Calculated properties

Task: estimate the r²SCAN result for O3 Ta1 Tl1 in Pm-3m.
Answer: unit cell volume (5 atoms) 66.15 Å³